| Formula | Symmetry | Theory | Result |
|---|---|---|---|
| Ag1 B1 Se2 | #15 | r²SCAN+rVV10 | E_above_hull 86 meV atom⁻¹; crystal binding energy relative to isolated atoms 3.80 eV per atom; mass density 5.84 g/cm³ |
| barium monoferrite (BaFe₂S₄) | - | DFT-r2SCAN | E_above_hull 9 meV atom⁻¹; crystal binding energy relative to isolated atoms 4.48 eV per atom; mass density 3.90 g/cm³ |
| ZrTe2At2 | P-1 | r²SCAN+rVV10 | E_above_hull 16 meV atom⁻¹; mass density 6.83 g/cm³; formation energy with SOC -0.647 eV per atom |
| Ag1 Cl5 Mn1 | #9 | r²SCAN+U+rVV10 | E_above_hull 37 meV atom⁻¹; mass density 3.45 g/cm³ |
| C8H6O5Zn | Pca21 | r²SCAN+rVV10 | E_above_hull 151 meV atom⁻¹; crystal binding energy relative to isolated atoms 5.20 eV per atom; mass density 1.99 g/cm³ |
| Tl3SrCd2F9 | P-3m1 | DFT-r2SCAN | E_above_hull 47 meV atom⁻¹; crystal binding energy relative to isolated atoms 3.76 eV per atom; mass density 6.55 g/cm³; formation energy with SOC -2.517 eV per atom |
| Ag8 Ba2 S7 | #31 | DFT-r2SCAN | E_above_hull 0.0 meV atom⁻¹; crystal binding energy relative to isolated atoms 3.50 eV per atom; mass density 5.94 g/cm³ |
| Li3Pa2PuSe6 | C2/m | DFT-r2SCAN | E_above_hull 26 meV atom⁻¹; crystal binding energy relative to isolated atoms 4.59 eV per atom; mass density 7.00 g/cm³; formation energy with SOC -1.583 eV per atom |